Simulation summary

CaRh2Cu4 [#139] / r2SCAN meta-GGA / V_zz at the Cu nucleus: -4.35 ×10²¹ V/m² / copper electric field gradient (EFG) asymmetry parameter: 0.78 / Cu quadrupolar coupling magnitude: 23.1 MHz / highest ν_NQR(Cu): 12.7 MHz
ordered Hf0.5Ti1.5N [#164] / r2SCAN meta-GGA / Ti–N nearest-neighbor distance: 2.09 Å / Hf–N nearest-neighbor distance: 2.21 Å